BiTe (space group F-43m); GFN1-xTB (tight binding); volume of the unit cell 364.2 Å³; number of atoms in the cell 8
PbMg17Zn18Se18S18 (space group P3m1, #156); HSEsol; volume of the unit cell 1634 Å³; number of formula units Z 1
NiCr2SnO6 (space group R3, #146); r2SCAN meta-GGA; volume of the unit cell (hexagonal axes, Z = 3) 311.5 Å³
HgIn4P4Te (space group R3m, #160); r2SCANh+SOC; volume of the unit cell (hexagonal axes) 812.6 Å³; number of atoms in the cell 30
BaSrZrTiO6 (space group F-43m); SevenNet-l3i5 (machine-learned potential); volume of the unit cell (40 atoms) 553.5 Å³
Mg2HfO4 (space group R-3m, #166); r2SCAN+rVV10; volume of the unit cell (hexagonal axes) 231.4 Å³; number of atoms in the cell 21
chalcopyrite ZnSiP2; vdW-DF2; volume of the unit cell (Z = 4) 328.2 Å³; volume per atom 20.51 Å³
Au6InSn (space group Fm-3m, #225); r2SCAN meta-GGA; volume of the unit cell (32 atoms) 598.6 Å³
Na3HgF6 (space group R3, #146); BEEF-vdW; volume of the unit cell (hexagonal axes) 466.1 Å³; number of formula units Z 3
rock-salt LaO (space group Fm-3m); r2SCAN meta-GGA; volume of the unit cell (8 atoms) 136.5 Å³; volume per atom 17.06 Å³
HfSe2Br2 (space group C2/m); r2SCAN+D3(BJ); volume of the unit cell 543.9 Å³; number of formula units Z 4
CdTi6N4 (space group Cmcm, #63); DFT (PBEsol); volume of the unit cell (44 atoms) 506.9 Å³
Zr2AuAl3 (space group R-3m); HSE06 hybrid DFT; volume of the unit cell (hexagonal axes) 317.4 Å³; number of formula units Z 3; volume per atom 17.63 Å³
In3AlO6 (space group Ia-3); HSE06 hybrid DFT; volume of the unit cell (80 atoms) 948.8 Å³
MnCo2Ni9 (space group P4/mmm, #123); MEAM (force field); volume of the unit cell (12 atoms) 133.0 Å³
ZrIrCo4 (space group F-43m, #216); DFT (PBEsol); volume of the unit cell 299.0 Å³; number of formula units Z 4
wurtzite CdS; PET-MAD-S 1.6 (machine-learned potential); volume of the unit cell (Z = 2) 101.4 Å³
Ag3VSSe3 (space group R3m, #160); HSE12s; volume of the unit cell (hexagonal axes, 24 atoms) 727.4 Å³
ZnWO4 (space group F-43m, #216); r2SCAN meta-GGA; volume of the unit cell (24 atoms) 617.3 Å³
InHTe (space group C2/m, #12); r2SCAN+rVV10; volume of the unit cell (Z = 4) 347.2 Å³
ErAgPb (space group P-62m, #189); r2SCAN meta-GGA; volume of the unit cell 216.0 Å³; number of formula units Z 3
Cs2CaCl2I2 (space group I4/mmm); r2SCAN+D4; volume of the unit cell (Z = 2) 567.9 Å³; volume per atom 40.57 Å³
tetragonal Fe2B; DFT (PBEsol); volume of the unit cell (Z = 4) 104.8 Å³
MgZrGa2 (space group P4/mmm); r2SCAN meta-GGA; volume of the unit cell (Z = 2) 145.2 Å³